Computed values

Cr1 Nb1 O6 Sr2 in Fm-3m; r2SCAN+rVV10; magnetic moment per formula unit: 0.00 μB
PbZr31O64 in P-42m; r2SCAN; magnetic moment per formula unit: 0.00 μB
B2 Co1 Fe2 Ni1 in Cm; PBE (remark: another spin order may be lower); magnetic moment per formula unit: 5.20 μB
hexagonal FeGe in P6/mmm; PBEsol (remark: other calculations of this phase find no net moment); total magnetic moment per formula unit: 1.29 μB
Cd1 Pd2 Zn1 in P4/mmm; PBEsol; magnetic moment: 0.00 μB per formula unit
Fe7 Hf2 in C2/m; r2SCAN; net magnetic moment: 15.02 μB/formula unit
As3 Ca2 Mn2 Ni1 in P63/mmc; r2SCAN; magnetic moment per formula unit: 0.00 μB
In3 S6 Y1 in P21/m; r2SCAN+rVV10; total magnetic moment per formula unit: 0.00 μB
Co2 Ir1 Rh1 in P3m1; vdW-DF-cx (remark: another spin order may be lower); magnetic moment: 3.25 μB per formula unit
As2 Sc3 Te1 in I4/mmm; r2SCAN; magnetic moment: 0.00 μB/formula unit
RbFe2As2 in I4/mmm; PBEsol (remark: other calculations of this phase find no net moment); total spin moment: 1.47 μB per formula unit
Co1 Fe1 Mn1 in I4mm; PBE; magnetic moment: 0.00 μB per formula unit